First-principles data

Task: estimate the DFT (r2SCAN) result for Sn₃NiZr₅ (space group P6₃/mcm).
Answer: colour parameter L* 75, a* -3, CIELAB b* (+ yellow, − blue) 2 and C* value in CIELAB color space 3

Q: What does DFT (r2SCAN) give for Ni₂LaSi (space group R3̄m)?
A: The resistivity at 300 K with current parallel to a is 12 micro-ohm cm and the ρc(300 K) is 48 micro-ohm cm.

Task: estimate the r²SCAN+U result for MoTaMg₂O₆ (space group R3) (300 K).
Answer: third-order anharmonic force in classically sampled thermal configurations as a percent of the harmonic force 15, four-phonon share of heat-carrying phonon scattering in per cent 4 and percentage of κ_lat carried by phonon coherences 4

Task: estimate the DFT (r2SCAN) result for CuCaO₂ (space group Cmcm).
Answer: u_rms(Ca) along a at 298 K 0.087 Å, √⟨u_b²⟩ of Ca at 298 K 0.071 Å, rms displacement of Ca along c at 298 K 0.087 Å, u_rms(Cu) along a at 298 K 0.104 Å, √⟨u_b²⟩ of Cu at 298 K 0.062 Å and rms displacement of Cu along c at 298 K 0.059 Å

Task: estimate the hybrid DFT (HSE06) result for substitutional beryllium on the gallium site (BeGa) in cubic gallium phosphide.
Answer: spin magnetic moment in the -1 charge state 0 μB

Q: What does DFT (r2SCAN) give for Li₄O₃H₃Br (space group P2₁/m)?
A: The αa (300 K) is 27.0 10⁻⁶/K, the coefficient of linear thermal expansion (CLTE) parallel to b at 300 K is 28.0 10⁻⁶/K and the lattice thermal expansion coefficient (1/c)(dc/dT) at 300 K is 30.0 10⁻⁶/K.

Q: What does hybrid DFT (HSE06) give for Ga₂LiNaCl₈ (space group I4̄m2)?
A: The calculated minimum vertical gap between the valence and conduction bands is 5.71 eV and the calculated E_gap with SO coupling is 5.67 eV.

Task: estimate the DFT (r2SCAN) result for BYNO (space group I4/m).
Answer: effective mass of electrons 0.81 mₑ